DFT results

| formula | space group | system | method | remark | highest optical phonon frequency at Γ [cm-1] |
|---|---|---|---|---|---|
| ZrTi$_5$AlP$_2$ | No. 38 | - | PET-OMAD-S (machine-learned potential) | without LO-TO splitting | 457 |
| AgZn$_2$InSe$_4$ | No. 121 | - | PBEsol+D3(BJ) | without LO-TO splitting | 236 |
| AgInI$_4$ | No. 82 | - | PBEsol+D3 | without LO-TO splitting | 183 |
| BaCdBO$_3$F | No. 174 | in the unit cell of BaZnBO$_3$F | GGA-PBEsol | without LO-TO splitting | 1293 |
| Sn4GeSi3 | Pmm2 | - | r²SCAN | without LO-TO splitting | 389 |
| scheelite lutetium orthoniobate | No. 88 | +1% (001) biaxial strain, out-of-plane dimension fixed | r²SCAN | without LO-TO splitting | 790 |
| Rb$_2$ZnSnTe$_4$ | No. 121 | in the unit cell of Rb$_2$ZnGeTe$_4$ | GGA-PBEsol | without LO-TO splitting | 199 |
| AuCu$_4$ | No. 139 | - | HSE06 | without LO-TO splitting | 212 |